Fe-Pt-Ni compound Fe3PtNi2 (Cmmm), (100) facet, 7.2 Å thin film by LDA => mean density of states in a window of roughly ±0.2 eV centred on EF 1.055 states/eV per atom, spin polarisation near the Fermi level -67.60 %, largest on-site spin moment 3.057 μB
β-NaFeO2-type MgN2Si by HSE06 => net spin moment 0.00 μB/atom